- triclinic C4H7K3O12P2 (space group #2): r2SCAN+rVV10 first-order pressure coefficient of the electronic gap 18.0 meV/GPa, theoretical slope of Eg versus the natural logarithm of volume -0.33 eV, theoretical rate of change of the minimum vertical gap with the natural logarithm of volume -0.65 eV, bulk modulus under hydrostatic loading 18.4 GPa